DFT results

Q: What does HSE06 with spin–orbit coupling give for holes in the valence band of double perovskite Ba2ScNbO6 (Fm-3m, cubic)?
A: The Seebeck coefficient (1e+18 cm⁻³ doping, 300 K) is 739 μV K⁻¹, the Seebeck coefficient (1e+19 cm⁻³ doping, 300 K) is 541 μV K⁻¹, the Seebeck coefficient (1e+20 cm⁻³ doping, 300 K) is 344 μV K⁻¹ and the Seebeck coefficient (1e+21 cm⁻³ doping, 300 K) is 160 μV K⁻¹.

Q: What does r²SCAN with spin–orbit coupling give for holes in the valence band of triclinic silver dimolybdate?
A: The Seebeck coefficient (1e+18 cm⁻³ doping, 300 K) is 662 μV K⁻¹, the Seebeck coefficient (1e+19 cm⁻³ doping, 300 K) is 464 μV K⁻¹, the Seebeck coefficient (1e+20 cm⁻³ doping, 300 K) is 270 μV K⁻¹ and the Seebeck coefficient (1e+21 cm⁻³ doping, 300 K) is 104 μV K⁻¹.

Task: estimate the r²SCAN with spin–orbit coupling result for electrons in C6H6BrCdNO3 (P-1) (remark: The electrons are so heavy that they may hop rather than move in bands, which the calculation assumes).
Answer: Seebeck coefficient (1e+18 cm⁻³ doping, 300 K) -674 μV K⁻¹, Seebeck coefficient (1e+19 cm⁻³ doping, 300 K) -476 μV K⁻¹, Seebeck coefficient (1e+20 cm⁻³ doping, 300 K) -277 μV K⁻¹ and Seebeck coefficient (1e+21 cm⁻³ doping, 300 K) -84 μV K⁻¹

Q: What does HSE06 hybrid DFT give for electrons as charge carriers in RbHoSe2 (R-3m, rhombohedral)?
A: The Seebeck coefficient (1e+18 cm⁻³ doping, 300 K) is -524 μV K⁻¹, the Seebeck coefficient (1e+19 cm⁻³ doping, 300 K) is -327 μV K⁻¹, the Seebeck coefficient (1e+20 cm⁻³ doping, 300 K) is -147 μV K⁻¹ and the Seebeck coefficient (1e+21 cm⁻³ doping, 300 K) is -40 μV K⁻¹.

Q: What does r²SCAN with spin–orbit coupling give for electrons in K2CuCl3 (Pnma)?
A: The Seebeck coefficient (1e+18 cm⁻³ doping, 300 K) is -389 μV K⁻¹, the Seebeck coefficient (1e+19 cm⁻³ doping, 300 K) is -199 μV K⁻¹ and the Seebeck coefficient (1e+20 cm⁻³ doping, 300 K) is -68 μV K⁻¹.

Q: What does r²SCAN with spin–orbit coupling give for electrons as charge carriers in BiGeTe3 (P-31m, trigonal) (remark: The undoped crystal's own electrons and holes change the coefficient by 10 μV/K or more up to 10¹⁸ per cm³ at 300 K, up to 10¹⁹ at 600 K and up to 10¹⁹ at 900 K, and the second set's often at heavier doping and lower temperature too. Those values hang on the gap, and on giving electrons and holes the same relaxation time. r2SCAN usually makes a gap too narrow. HSE06 gives these bands a gap of 0.08 eV)?
A: The Seebeck coefficient (1e+18 cm⁻³ doping, 300 K) is -144 μV K⁻¹, the Seebeck coefficient (1e+19 cm⁻³ doping, 300 K) is -86 μV K⁻¹ and the Seebeck coefficient (1e+20 cm⁻³ doping, 300 K) is -59 μV K⁻¹.

Q: What does HSE06 with spin–orbit coupling give for holes in CaCl2·6H2O (P321)?
A: The Seebeck coefficient (1e+18 cm⁻³ doping, 300 K) is 701 μV K⁻¹, the Seebeck coefficient (1e+19 cm⁻³ doping, 300 K) is 502 μV K⁻¹, the Seebeck coefficient (1e+20 cm⁻³ doping, 300 K) is 306 μV K⁻¹ and the Seebeck coefficient (1e+21 cm⁻³ doping, 300 K) is 124 μV K⁻¹.

Q: What does HSE06 with spin–orbit coupling give for electrons as charge carriers in C10H14CuIS2 (C2/m, monoclinic)?
A: The Seebeck coefficient (1e+18 cm⁻³ doping, 300 K) is -637 μV K⁻¹, the Seebeck coefficient (1e+19 cm⁻³ doping, 300 K) is -439 μV K⁻¹, the Seebeck coefficient (1e+20 cm⁻³ doping, 300 K) is -244 μV K⁻¹ and the Seebeck coefficient (1e+21 cm⁻³ doping, 300 K) is -72 μV K⁻¹.

Q: What does HSE06 with spin–orbit coupling give for holes in Li2Sr6Cr2ON8 (P-1)?
A: The Seebeck coefficient (1e+18 cm⁻³ doping, 300 K) is 690 μV K⁻¹, the Seebeck coefficient (1e+19 cm⁻³ doping, 300 K) is 493 μV K⁻¹, the Seebeck coefficient (1e+20 cm⁻³ doping, 300 K) is 299 μV K⁻¹ and the Seebeck coefficient (1e+21 cm⁻³ doping, 300 K) is 120 μV K⁻¹.

Q: What does HSE06 with spin–orbit coupling give for electrons as charge carriers in Mg2CdO3 (Cc, monoclinic)?
A: The Seebeck coefficient (1e+18 cm⁻³ doping, 300 K) is -352 μV K⁻¹, the Seebeck coefficient (1e+19 cm⁻³ doping, 300 K) is -167 μV K⁻¹ and the Seebeck coefficient (1e+20 cm⁻³ doping, 300 K) is -47 μV K⁻¹.

Task: estimate the r²SCAN with spin–orbit coupling result for electrons in defect chalcopyrite CdGa2Se4 (I-4).
Answer: Seebeck coefficient (1e+18 cm⁻³ doping, 300 K) -271 μV K⁻¹, Seebeck coefficient (1e+19 cm⁻³ doping, 300 K) -105 μV K⁻¹ and Seebeck coefficient (1e+20 cm⁻³ doping, 300 K) -28 μV K⁻¹

Q: What does r²SCAN with spin–orbit coupling give for holes in the valence band of Ag3NSeO3 (R3c, rhombohedral) (remark: The undoped crystal's own electrons and holes change the coefficient by 10 μV/K or more up to 10¹⁹ per cm³ at 900 K, and the second set's often at heavier doping and lower temperature too. Those values, of which some even have their sign reversed, hang on the gap, and on giving electrons and holes the same relaxation time. r2SCAN usually makes a gap too narrow. HSE06 gives these bands a gap of 1.84 eV)?
A: The Seebeck coefficient (1e+18 cm⁻³ doping, 300 K) is 724 μV K⁻¹, the Seebeck coefficient (1e+19 cm⁻³ doping, 300 K) is 525 μV K⁻¹, the Seebeck coefficient (1e+20 cm⁻³ doping, 300 K) is 328 μV K⁻¹ and the Seebeck coefficient (1e+21 cm⁻³ doping, 300 K) is 139 μV K⁻¹.